First-principles data

At the r2SCAN+rVV10 level, C37H18Cl12O6P2 (R3, #146) shows a mean Bader charge (C) of 0.06 e, a mean Bader charge (H) of 0.08 e, a mean Bader charge (P) of 3.27 e, a mean Bader charge (O) of -1.32 e and a mean Bader charge (Cl) of -0.20 e. At the r2SCAN level, Sc6Rh5 (Immm, #71) shows a mean Bader charge (Sc) of 1.52 e and a mean Bader charge (Rh) of -1.82 e. At the r2SCAN level, Sc3Ag9Zn2 (Immm, #71) shows a mean Bader charge (Sc) of 1.59 e, a mean Bader charge (Ag) of -0.57 e and a mean Bader charge (Zn) of 0.18 e. According to r2SCAN, SrLaB12 (P4/mmm, #123) has a mean Bader charge (Sr) of 1.51 e, a mean Bader charge (La) of 1.80 e and a mean Bader charge (B) of -0.28 e. At the r2SCAN level, Ca3PtIn3Sn2 (P-62m, #189) shows a mean Bader charge (Ca) of 1.37 e, a mean Bader charge (Pt) of -1.59 e, a mean Bader charge (In) of 0.05 e and a mean Bader charge (Sn) of -1.33 e. At the r2SCAN level, Ag6CuSe4 (I-42m, #121) shows a mean Bader charge (Ag) of 0.33 e, a mean Bader charge (Cu) of 0.40 e and a mean Bader charge (Se) of -0.60 e. According to r2SCAN, Au13Al5 (C2/m) has a mean Bader charge (Au) of -0.75 e and a mean Bader charge (Al) of 1.94 e. At the r2SCAN level, CoNi3Ge2 (P-1, #2) shows a mean Bader charge (Co) of 0.01 e, a mean Bader charge (Ni) of -0.05 e and a mean Bader charge (Ge) of 0.07 e.